{"formula": "NaScVCl6", "sg": "P-31c", "xc": "r2SCAN+U", "electron DOS mass mde [m_0]": 15, "effective density of states for electrons at room temperature [cm^-3]": 1.5e+21, "energy offset of the next same-spin conduction band [eV]": 0.00, "energy offset to the CBM of the other spin channel [eV]": 0.04, "effective mass of a hole (m*h) [m_0]": 22, "effective hole mass for density of states calculations [m_0]": 18}
{"formula": "ThZrTe6", "sg": "Pm", "xc": "r2SCAN+D4", "modulus of rigidity (G) [GPa]": 15, "modulus of elasticity in tension [GPa]": 37}
{"formula": "C10H9Cl4N3Pt", "sg": "P2_1/m", "xc": "r2SCAN+rVV10", "average net Bader charge per Pt atom [e]": 1.19, "average net Bader charge per C atom [e]": 0.30, "average net Bader charge per N atom [e]": -1.27, "average net Bader charge per H atom [e]": 0.16, "average net Bader charge per Cl atom [e]": -0.45}
{"formula": "ZrTi2N3", "sg": "P4/nmm", "xc": "GGA-PBEsol", "lowest zone-centre optic mode frequency (negative when imaginary) [cm^-1]": 117.6}
{"formula": "Nb2MoFe", "sg": "P4/mmm", "xc": "r2SCAN with spin–orbit coupling", "MCA constant [MJ/m³]": 0.65, "magnetocrystalline anisotropy (MCA) [meV per magnetic atom]": 0.26, "anisotropy field [T]": 6.3, "hardness parameter κ": 3.50, "theoretical (BH)_max [kJ/m³]": 13, "net spin magnetization [T]": 0.26}
{"formula": "MgTi2Pt2CuZn2", "sg": "P-4m2", "xc": "r2SCAN meta-GGA", "average interband ε₂ between 800 and 2500 nm": 17}
{"formula": "Ti6Zn5In", "sg": "Immm", "xc": "r2SCAN meta-GGA", "magnetization M [Bohr magnetons per atom]": 0.5}
{"formula": "β-AlGaO3/β-Ga1.25Al0.75O3 interface, pseudomorphic on β-Al0.25Ga1.75O3(001)", "xc": "a dielectric-dependent hybrid with spin–orbit coupling", "conduction-band edge of β-Ga1.25Al0.75O3 above that of β-AlGaO3 [eV]": -0.263, "computed bandgap of β-AlGaO3 [eV]": 6.114, "computed bandgap of β-Ga1.25Al0.75O3 [eV]": 5.806}
{"formula": "Sc2MgGe2", "sg": "P4/mbm", "xc": "r2SCAN meta-GGA", "E_form [eV per atom]": -0.8}
{"formula": "LiTiRhGe", "sg": "F-43m", "xc": "HSE06 hybrid DFT", "remark": "doubtful", "hole effective mass mh* harmonically averaged over directions [m_0]": 0.801}
{"formula": "hexagonal La(OH)3", "sg": "P63/m", "xc": "Boltzmann equation in r2SCAN", "average relative linewidth ⟨Γ/ω⟩ at room temperature from the r2SCAN phonon Boltzmann equation [%]": 95.30}
{"formula": "C10H8AgClN2", "sg": "C2/c", "xc": "r2SCAN+rVV10", "Vzz(Cl) [×10²¹ V/m²]": -5.13, "η of the EFG at Cl": 0.49, "magnitude of e²qQ/h at the Cl site [MHz]": 10.1, "highest Cl NQR frequency [MHz]": 5.27}
{"formula": "(001)-oriented BaBi2 surface", "sg": "P2_1/m", "case": "Bi termination above Bi and, on the other side, Ba termination above Bi", "xc": "r2SCAN+rVV10", "average surface energy [J/m^2]": 0.78, "average tensile surface stress (τ11 + τ22)/2 [N/m]": -0.1}
{"formula": "Y2MnC2", "sg": "Pnma", "xc": "r2SCAN meta-GGA", "remark": "With all its spins parallel, the crystal lies 31 meV per spin above this order in r2SCAN, which is far less than in the model. So its spins don't follow the model, and none of these values can be relied on", "average local spin moment of manganese inside atom-centered spheres [Bohr magnetons]": 1.09}
{"formula": "amorphous NbTiOx (Nb:Ti = 69:31)", "xc": "r2SCAN+rVV10", "remark": "a learned potential made the glass", "Cahill-Pohl lower limit to the thermal conductivity at room temperature [W/(m·K)]": 0.90, "glass-limit thermal conductivity from Cahill's formula for T ≫ ΘD [W/(m·K)]": 1.0, "longitudinal sound velocity vl [km s⁻¹]": 4.88, "transverse sound velocity [km s⁻¹]": 2.72}
{"formula": "AuVS2", "sg": "P63/mmc", "xc": "r2SCAN meta-GGA", "single-axis rms displacement u_rms (Au, 298 K) [angstrom]": 0.105, "single-axis rms displacement u_rms (V, 298 K) [angstrom]": 0.066, "single-axis rms displacement u_rms (S, 298 K) [angstrom]": 0.071}
{"formula": "Y2Pt3Zn", "sg": "R-3m", "xc": "vdW-DF-cx", "mean density of states in a window of roughly ±0.2 eV centred on EF [states/eV per atom]": 0.483}
{"formula": "BiPS4", "sg": "Ibca", "case": "Fe_Bi, 8e position (0, 0.25, 0.11), grown under conditions most conducive to this defect", "xc": "r2SCAN+rVV10 with HSE06 band edges", "remark": "further charges may be stable", "defect formation energy at the valence band maximum (q = -3) [eV]": 7.40}
{"formula": "SrCaAuSb", "sg": "F-43m", "case": "+1.5% strain along [100], no Poisson relaxation", "xc": "PET-OMAD-S (machine-learned potential)", "strain energy [meV per atom]": 1.398, "uniaxial stress (+ tensile, − compressive) [GPa]": 1.063}
{"formula": "FePd4In", "sg": "C2/m", "xc": "r2SCAN meta-GGA", "modulus of rigidity (G) [GPa]": 40.6, "modulus of elasticity in tension [GPa]": 112, "transverse contraction ratio": 0.38, "volumetric mass density [g/cm³]": 10.8, "bulk modulus B [GPa]": 160, "elastic anisotropy index Aᵁ": 3.5}
{"formula": "Ti3IrSe8", "sg": "R-3m", "xc": "r2SCAN+rVV10", "position of the reflectivity dip [nm]": 480, "reflectance at the local minimum of the reflection spectrum [%]": 29}
{"formula": "film of tetragonal MoO2(001) on PtS(101)", "xc": "r2SCAN+rVV10", "smallest cross-interface atomic separation [angstrom]": 2.53, "dipole potential step across the interface [eV]": -0.98}
{"formula": "Y3Sb5O12", "sg": "I-43m", "xc": "r2SCAN meta-GGA", "2p orbital population per O atom (occupied states)": 5.0, "occupied O 2p band center relative to the valence band maximum [eV]": -2.82}
{"formula": "Sc3HfN4", "sg": "Cmmm", "xc": "GGA-PBEsol", "mean density of states in a window of roughly ±0.2 eV centred on EF [states/eV per atom]": 0.142, "Voigt–Reuss–Hill shear modulus [GPa]": 179.2, "modulus of elasticity (Hill average) [GPa]": 426.9, "isotropic Poisson ratio (VRH)": 0.192, "polycrystalline P-wave velocity [km s⁻¹]": 8.272, "transverse elastic wave velocity in the polycrystal [km s⁻¹]": 5.109}
{"formula": "3R-AgNiO2", "xc": "r2SCAN+U", "E above hull [meV per atom]": 0.0, "volumetric mass density [g/cm³]": 7.18}
{"formula": "Sc(TeO3)F", "sg": "Pnna", "case": "Zr on Sc's site, site 4c at 0.25 0 0.18", "xc": "r2SCAN with HSE06 band edges", "transition level ε(0/1+) measured from the VBM [eV]": 3.27, "donor ionization energy (0/1+) [eV]": 1.33}
{"formula": "NaPbAuS2", "sg": "P2/c", "xc": "r2SCAN+rVV10 shifted to the HSE06 gap", "long-wavelength refractive index": 2.64, "electronic dielectric constant": 6.96, "index of refraction at 589 nm": 2.88, "birefringence in the long-wavelength limit": 0.172, "Δn(589 nm)": 0.178, "direct absorption edge (α = 1 μm⁻¹) [eV]": 2.65}
{"formula": "Zr3Mn3Ge2Si", "sg": "P-62m", "xc": "r2SCAN meta-GGA", "unscreened free-carrier plasma energy ħω_p [eV]": 2.10, "minimum unscreened ħω_p over polarizations [eV]": 1.57, "lowest plasmon frequency [eV]": 17.94, "total solar absorptance of an opaque surface [%]": 48, "luminous transmittance of a 10 nm thick film [%]": 24, "spectral width of the indefinite-permittivity range [eV]": 0.00}
{"formula": "TaBrCl4", "sg": "P-1", "xc": "r2SCAN+rVV10", "V/N [Å3/atom]": 27}
{"formula": "CuZn2Ga8", "sg": "C2/m", "xc": "r2SCAN meta-GGA", "3d orbital population per Cu atom (occupied states)": 9.7, "centroid of the occupied Cu 3d PDOS (EF = 0) [eV]": -3.87, "3d orbital population per Zn atom (occupied states)": 9.9, "centroid of the occupied Zn 3d PDOS (EF = 0) [eV]": -7.98, "4s orbital population per Ga atom (occupied states)": 1.2, "centroid of the occupied Ga 4s PDOS (EF = 0) [eV]": -6.08}
{"formula": "YHfSb", "sg": "P4/nmm", "xc": "PBEsol+SOC", "mean density of states in a window of roughly ±0.2 eV centred on EF [states/eV per atom]": 0.845}
{"formula": "Zr3GeO8", "sg": "I-42m", "case": "Cd_Ge, 1/4 substitution", "xc": "HSE06 hybrid DFT", "computed widest gap in the density of states around EF [eV]": 4.515, "computed gap between the highest occupied and lowest unoccupied levels [eV]": 0.000, "total spin magnetic moment of the cell [Bohr magnetons]": 2, "largest on-site spin moment [Bohr magnetons]": 0.282}